Computed values

At the GGA-PBEsol level, Cu₂SiO₃ (space group #36) shows a volume of the unit cell (24 atoms) of 311.9 Å³.
At the r²SCAN level, FePtAl₂ (space group #225) shows a unit-cell volume of 211.2 Å³, a number of atoms in the cell of 16 and a volume per atom of 13.20 Å³.
At the LDA level, Hg3PbS3Te (space group Pmn21) shows a volume of the unit cell (16 atoms) of 416.5 Å³.
According to r²SCAN, Re₅Ag₃ (space group #35) has a conventional cell volume (Z = 2) of 251.5 Å³.
At the vdW-DF-C09 level, SiP (space group R-3m) shows a volume of the conventional unit cell (hexagonal axes) of 242.4 Å³, a number of atoms in the cell of 12 and a volume per atom of 20.20 Å³.
At the GGA-PBEsol level, Y₃NiAl₃Ge₂ (space group #189) shows a unit-cell volume of 169.3 Å³ and a number of formula units Z of 1.
At the r²SCAN level, thallium tantalum selenide (space group #217) shows a unit-cell volume (Z = 2) of 506.6 Å³ and a volume per atom of 31.66 Å³.
According to HSE, CsKMoOF5 (space group Imm2) has a volume of the unit cell (Z = 2) of 373.2 Å³.
According to r²SCAN, Sc(AsF₆)F₂ (space group #19) has a conventional cell volume of 584.0 Å³ and a number of atoms in the cell of 40.
At the r2SCAN+rVV10 level, Cs₂(C₆HO₄Cl₂)₂(C₆H₂O₄Cl₂)·6H₂O (space group #2) shows a unit cell volume (Z = 1) of 699.6 Å³.
According to GGA-PBEsol, SnGe₃C₄ (space group #38) has a unit cell volume of 216.2 Å³ and a number of formula units Z of 2.
According to r²SCAN, barium digermanide (space group #131) has a unit-cell volume (Z = 4) of 340.4 Å³.
At the EAM (force field) level, CuAl₆ (space group #139) shows a cell volume V (14 atoms) of 209.8 Å³ and a volume per atom of 14.98 Å³.
According to PET-OMat-S (machine-learned potential), Ba₃CaSr₄Cd₈ (space group #160) (remark: doubtful: it relaxed to a cell whose proportions differ from the given one's by over 8%) has a cell volume (hexagonal axes) of 1929 Å³, a number of formula units Z of 3 and a volume per atom of 40.18 Å³.
At the r²SCAN level, In₄B₃P₇ (space group #44) shows a unit-cell volume of 523.3 Å³ and a number of atoms in the cell of 28.
At the GGA-PBEsol level, HfZrMo3Cr (space group R3m) shows a volume of the unit cell (hexagonal axes, Z = 3) of 303.7 Å³ and a volume per atom of 16.87 Å³.
At the r2SCAN+SOC level, V₃Mo₂ (space group #166) shows a unit cell volume (hexagonal axes, 15 atoms) of 211.8 Å³ and a volume per atom of 14.12 Å³.
At the r2SCAN+rVV10 level, MoPNSe3 (space group Pm) shows a unit cell volume (72 atoms) of 1534 Å³.
At the SevenNet-0 (machine-learned potential) level, Fe₂PbO₄ spinel (remark: not the ground state) shows a unit cell volume of 750.6 Å³ and a number of formula units Z of 8.
According to SCAN+rVV10, AgSbSn₂ (space group #123) has a cell volume V of 95.81 Å³, a number of formula units Z of 1 and a volume per atom of 23.95 Å³.
At the MACE-MPA-0 (machine-learned potential) level, Ba2Sr2AsSbBr2 (space group P2/m) shows a unit cell volume of 314.5 Å³ and a number of formula units Z of 1.
According to GGA-PBEsol, GaAl2BP4 (space group P3m1) has a volume of the unit cell of 144.9 Å³ and a number of atoms in the cell of 8.
At the PBE+D3 level, NaZnCO₃F (space group #187) shows a unit cell volume of 81.34 Å³ and a number of formula units Z of 1.
At the GGA-PBEsol level, indium oxide (space group #160) shows a volume of the unit cell (hexagonal axes) of 199.9 Å³, a number of atoms in the cell of 15 and a volume per atom of 13.33 Å³.